First-principles data

r²SCAN+rVV10 gives La4AlN5 (Cmc21, no. 36) a unit-cell volume of 688.8 Å³, a number of atoms in the cell of 40 and a volume per atom of 17.22 Å³.
DFT (r2SCAN) predicts that Nb4Co2In5 (P2/m, no. 10) has a conventional cell volume (Z = 1) of 205.1 Å³.
r²SCAN+U+rVV10 gives RbCrO2 (R-3m) a unit-cell volume (hexagonal axes, Z = 3) of 154.6 Å³ and a volume per atom of 12.88 Å³.
PET-OMAD-S (machine-learned potential) gives HfSc2Ru2Ga (I4/mmm, no. 139) a unit cell volume (24 atoms) of 403.4 Å³.
DFT-PBE gives TaC (P63/mmc, no. 194) a conventional cell volume of 47.30 Å³ and a number of atoms in the cell of 4.
MACE-MPA-0 (machine-learned potential) gives InAl4P4As (R3m, no. 160) a unit-cell volume (hexagonal axes) of 668.6 Å³ and a number of atoms in the cell of 30.
DFT (r2SCAN) gives GeSi5 (P3m1) a conventional cell volume of 123.0 Å³ and a number of formula units Z of 1.
DFT (r2SCAN) predicts that Er3Al2 (P42/mnm, no. 136) has a unit-cell volume of 496.8 Å³ and a number of atoms in the cell of 20.
hybrid DFT (HSE06) predicts that Cd5Zn19O24 (Pmm2, no. 25) has a volume of the conventional unit cell of 611.5 Å³ and a number of atoms in the cell of 48.
DFT-PBEsol predicts that Cu3AgCl4 (I-42m, no. 121) has a cell volume (16 atoms) of 320.4 Å³.
DFT (LDA) gives PtTl4 (Im-3m, no. 229) a cell volume V (Z = 2) of 266.1 Å³.
rev-vdW-DF2 predicts that Ag2CuSn (Fm-3m, no. 225) has a conventional cell volume (16 atoms) of 291.7 Å³ and a volume per atom of 18.23 Å³.
SevenNet-l3i5 (machine-learned potential) gives Fe3NiSi (P213) a volume of the conventional unit cell (20 atoms) of 227.4 Å³.
hybrid DFT (HSE06) predicts that In2Ga2Sb3As (P4mm, no. 99) has a unit cell volume (8 atoms) of 202.0 Å³.
r²SCAN+rVV10 predicts that ScH2(BH4) (Pban, no. 50) has a unit cell volume of 113.9 Å³, a number of formula units Z of 2 and a volume per atom of 7.120 Å³.
DFT (r2SCAN) predicts that BiBO3 (P21/c, no. 14) has a unit cell volume of 262.6 Å³ and a number of atoms in the cell of 20.